DFT results

At the r2SCAN level, Zn3MgSc4 in P4/mmm, no. 123 shows a Drude plasma frequency of 2.98 eV, a v_F,rms of 2.89 ×10⁵ m/s, a resistivity–mean free path product (ρλ) of 17.7 ×10⁻¹⁶ Ω m², a minimum plasma energy ħω_p of 2.48 eV, a maximum plasma energy ħω_p of 3.21 eV and a resistivity scaling figure of merit ρλ for the best axis of 15.3 ×10⁻¹⁶ Ω m².
According to r2SCAN, AuGeSe in Pca21, no. 29 has a compression modulus of 84 GPa.
At the r2SCAN+rVV10 level, TlBiBr4 in C2/c shows a 4p-projected electron count per Br site in the occupied bands of 5.4 and a DOS-weighted average of E − E_VBM over occupied Br 4p states of -1.64 eV.
According to r2SCAN, Fe5NbZr4 in P4/mmm, no. 123 has a Drude plasma frequency of 3.16 eV, a v_F,rms of 3.44 ×10⁵ m/s, a resistivity–mean free path product (ρλ) of 18.2 ×10⁻¹⁶ Ω m², a minimum plasma energy ħω_p of 2.65 eV, a maximum plasma energy ħω_p of 3.39 eV and a resistivity scaling figure of merit ρλ for the best axis of 16.0 ×10⁻¹⁶ Ω m².
At the r2SCAN level, Pd6CuCd5 in Immm shows a compression modulus of 133 GPa.
At the r2SCAN+rVV10 level, NbNaRbCl6 in P-31c, no. 163 shows an average volume per atom of 30.7 Å³/atom.
According to r2SCAN+U, PuRb2Si3O9 in P63/m, no. 176 has an E_hull of 0.0 meV/atom and a density ρ of 4.50 g cm⁻³.
At the r2SCAN level, a C atom occupying an O lattice site paired with the Cu interstitial in monoclinic HfO2 (remark: the host may rearrange around C_O–Cu_i(-3); a level of C_O–Cu_i may be missing) shows a metastable (2−/3−) triple acceptor level above the valence band of 4.28 eV.
According to PBEsol, CrCo2Ni9 in P4/mmm has a net spin moment of 0.77 μB/atom.
According to r2SCAN, Ba2CaReO6 in Fm-3m has a calculated E_g of 0.00 eV.
According to r2SCAN+rVV10, a neutral H vacancy in C2H5KN3O4PS in P-1 (site 2i at 0.46 0.91 0.88, H-rich) has a formation energy before relaxation of 3.26 eV and a total moment difference (final − initial) of 1 Bohr magnetons.
At the DD-RSH-CAM level, CaC2-II in C2/c, no. 15 shows a calculated direct band gap of 5.191 eV.
According to r2SCAN with HSE06's shift, amorphous Ge29Sb19Se29Te23 (remark: a learned potential made the glass) has a real part of the refractive index at 1550 nm of 4.208.
At the r2SCAN+U level, RhNi3O6 in R-3, no. 148 shows an average volume per atom of 10.2 Å³/atom.
According to r2SCAN, Ta6LuKCl18 in R3, no. 146 has a DOS-weighted average of E − E_VBM over occupied Ta 5d states of -3.27 eV, a 3p-projected electron count per Cl site in the occupied bands of 5.4 and a DOS-weighted average of E − E_VBM over occupied Cl 3p states of -4.67 eV.
At the r2SCAN level, Ga2CuMg3 in Ibam, no. 72 shows a Drude plasma frequency of 5.92 eV, a v_F,rms of 9.09 ×10⁵ m/s, a resistivity–mean free path product (ρλ) of 13.7 ×10⁻¹⁶ Ω m², a minimum plasma energy ħω_p of 4.24 eV, a maximum plasma energy ħω_p of 6.81 eV and a resistivity scaling figure of merit ρλ for the best axis of 10.8 ×10⁻¹⁶ Ω m².